Calculated properties

With DFT (r2SCAN), we obtain for Ag2In [I41/amd] a unit cell volume (Z = 8) of 454.2 Å³ and a volume per atom of 18.92 Å³.

With PET-MAD-S 1.6 (machine-learned potential), we obtain for InPbSi [P6_3/mmc] a unit-cell volume of 148.1 Å³ and a number of formula units Z of 2.

With MACE-MPA-0 (machine-learned potential), we obtain for CsCdIBr2 [P4/mmm] a unit-cell volume (Z = 1) of 194.3 Å³.

Calculations on NbMoCr3C2 [Cm] with hybrid DFT (HSE06) yield a unit-cell volume of 147.0 Å³ and a number of atoms in the cell of 14.

Calculations on Tl4Bi3MnS8 [R-3m] with r2SCAN+rVV10 yield a cell volume (hexagonal axes) of 1203 Å³ and a number of formula units Z of 3.

With MACE-MPA-0 (machine-learned potential), we obtain for TaMo3 [Pm-3n] a unit-cell volume (Z = 2) of 132.5 Å³.

With DFT (PBEsol), we obtain for Nb2O5 [Pbam] a unit cell volume (14 atoms) of 240.8 Å³.

With DFT (r2SCAN), we obtain for La2AsSb [P4/mmm] a unit cell volume of 130.6 Å³ and a number of formula units Z of 1.

With vdW-DF3-opt2, we obtain for orthorhombic Mo2C a cell volume of 148.4 Å³ and a number of formula units Z of 4.

With rev-vdW-DF2, we obtain for MoPtSe3Te [Cm] a unit-cell volume (Z = 2) of 265.9 Å³.

Calculations on delafossite AgRhO2 [R-3m] with DFT (r2SCAN) yield a cell volume (hexagonal axes) of 153.0 Å³ and a number of atoms in the cell of 12.

Calculations on Nd3TaO4Cl6 [P6_3/m] with r2SCAN+rVV10 yield a volume of the conventional unit cell (28 atoms) of 548.0 Å³.

With r2SCAN+U, we obtain for Tm3Ni2TaO9 [P2_1/c] a cell volume (60 atoms) of 674.4 Å³.

Calculations on Al2BiP [I-42d] with DFT (r2SCAN) yield a unit cell volume of 409.3 Å³, a number of formula units Z of 4 and a volume per atom of 25.58 Å³.

Calculations on CsYZnSe3 [Cmcm] with revTPSS yield a unit cell volume of 728.4 Å³ and a number of formula units Z of 4.

Calculations on Cd6TiO8 [Fm-3m] with DFT (PBEsol) yield a unit cell volume of 805.2 Å³, a number of formula units Z of 4 and a volume per atom of 13.42 Å³.

With PET-OMat-S (machine-learned potential), we obtain for SrCo2O3 [Cmmm] a unit cell volume (12 atoms) of 164.6 Å³ and a volume per atom of 13.72 Å³.

Calculations on InGaAsP [I212121] with DFT (PBEsol) yield a cell volume V of 382.5 Å³ and a number of formula units Z of 4.

Calculations on Cs3NbS4 [Pnma] with r2SCAN+rVV10 yield a unit cell volume of 1131 Å³ and a number of formula units Z of 4.

With rev-vdW-DF2, we obtain for MoS2 [R-3m] a cell volume V (hexagonal axes) of 157.2 Å³ and a number of formula units Z of 3.

With MACE-MPA-0 (machine-learned potential), we obtain for ZrPtGe2 [Pmn2_1] a unit-cell volume of 147.6 Å³ and a number of formula units Z of 2.

Calculations on CsAlTe2 [C2/c] with SevenNet-l3i5 (machine-learned potential) yield a unit cell volume (16 atoms) of 706.2 Å³.

With PET-OMat-S (machine-learned potential), we obtain for ScBAl2N4 [P-42m] a conventional cell volume of 82.22 Å³, a number of atoms in the cell of 8 and a volume per atom of 10.28 Å³.

Calculations on LaIrSbO [P4/nmm] with DFT (PBEsol) yield a unit-cell volume (Z = 2) of 155.0 Å³.

With SevenNet-l3i5 (machine-learned potential), we obtain for RbLi2F3 [Immm] a unit cell volume of 156.7 Å³ and a number of formula units Z of 2.

With DFT (r2SCAN), we obtain for half-Heusler LaPdBi a volume of the conventional unit cell (12 atoms) of 332.0 Å³ and a volume per atom of 27.67 Å³.

Calculations on chalcopyrite BeSiAs2 with DFT (PBE) yield a volume of the unit cell of 309.7 Å³ and a number of formula units Z of 4.

Calculations on LiScInAl [Pmmm] with AM05 yield a conventional cell volume (4 atoms) of 76.01 Å³ and a volume per atom of 19.00 Å³.

With vdW-DF-cx, we obtain for ScAsTe [Pnma] a cell volume V of 261.2 Å³, a number of formula units Z of 4 and a volume per atom of 21.77 Å³.

With hybrid DFT (HSE06), we obtain for Ru4SiGe [Pmc2_1] a unit-cell volume of 157.9 Å³ and a number of formula units Z of 2.

With hybrid DFT (HSE06), we obtain for La2Ir4GaSi3 [P-4m2] a cell volume V (Z = 1) of 176.7 Å³.

Calculations on InGaSb2 [Pmm2] with HSE12s+SOC yield a cell volume V of 102.1 Å³ and a number of formula units Z of 1.